Within r2SCAN, Mg₂ZnBN₃ (P6₃/mmc, no. 194) is found to have a d_NN(B–N) of 1.34 Å, a d_NN(Zn–N) of 1.99 Å and a d_NN(Mg–N) of 2.10 Å.

KPuI₄ (Cmc2₁, no. 36) was studied in r²SCAN+U, where its d_NN(Pu–I) equals 3.02 Å and its d_NN(K–I) equals 3.53 Å.